Formula, Space group, Method, Result
V2WPd, Cmmm, r²SCAN, conventional cell volume (8 atoms) 115.9 Å³
Pd2Au, I4/mmm, PBEsol, conventional cell volume 92.03 Å³; number of formula units Z 2
Hf3SnO8, P-4m2, PBEsol, conventional cell volume (Z = 1) 131.9 Å³
Sr4CuPd3, Pm, PBEsol, conventional cell volume 254.0 Å³; number of formula units Z 1
TaWN, P3m1, WC, conventional cell volume 38.23 Å³; number of atoms in the cell 3
CeRhAs, P-6m2, r²SCAN, conventional cell volume (3 atoms) 60.45 Å³
V3InO6, R3, HSE06, "conventional cell volume (hexagonal axes, Z = 3) 321.3 Å³"
NbIrCo, P6_3/mmc, SevenNet-l3i5 (machine-learned potential), conventional cell volume (6 atoms) 86.05 Å³
Mg4TaVAs6, Cm, r²SCAN, conventional cell volume (24 atoms) 617.0 Å³; volume per atom 25.71 Å³
LaCu2, P6/mmm, PBE, conventional cell volume (Z = 1) 62.33 Å³
HgTl2O, R3m, r²SCAN, "conventional cell volume (hexagonal axes, 12 atoms) 301.2 Å³"
K5NaSe3, P-62m, vdW-DF2, conventional cell volume (Z = 1) 332.3 Å³
tetradymite-type Bi2Te2Se, R-3m, rev-vdW-DF2, "conventional cell volume (hexagonal axes, 15 atoms) 493.9 Å³; volume per atom 32.93 Å³"
antifluorite Li2S, Fm-3m, "PET-OMat (a learned potential that was trained on PBE), at its own relaxed structure and not DFT's", conventional cell volume (Z = 4) 184.9 Å³
Ag5AsO4, I-4, r²SCAN, conventional cell volume (Z = 2) 305.4 Å³
Ti2Ni, I4/mmm, HISS, conventional cell volume (Z = 2) 85.66 Å³
B11 TiCu, -, LDA, conventional cell volume 53.00 Å³; number of formula units Z 2
vacancy-ordered double perovskite Cs2TeI6, -, vdW-DF2, conventional cell volume 1789 Å³; number of formula units Z 4
AlB2-type CaSi2, P6/mmm, r2SCAN+rVV10, conventional cell volume 60.42 Å³; number of formula units Z 1
Ti7W5, Cmmm, r²SCAN, conventional cell volume 394.5 Å³; number of formula units Z 2
ZnTlGaO4, R3m, r²SCAN, conventional cell volume (hexagonal axes) 256.6 Å³; number of atoms in the cell 21
CdRuO4, P-1, r²SCAN, conventional cell volume 148.1 Å³; number of atoms in the cell 12
In3GaPAs3, Pmm2, PBE+D3, conventional cell volume 214.8 Å³; number of atoms in the cell 8
double perovskite Sr2MnTeO6, P2_1/c, r2SCAN+U, conventional cell volume 260.8 Å³; number of atoms in the cell 20